First-principles data

SevenNet-l3i5 (machine-learned potential) predicts that Fe$_4$CoPd$_2$Ni in #139 has a lowest zone-centre optic mode frequency (negative when imaginary) of -134.1 1/cm.